{"formula": "CsBi2ClF6", "sg": "Amm2", "xc": "r2SCAN+rVV10", "net spin moment [μB/atom]": 0.00}
{"formula": "Ba2NiC2", "sg": "P-3m1, trigonal", "xc": "r2SCAN meta-GGA", "net spin moment [μB/atom]": 0.24}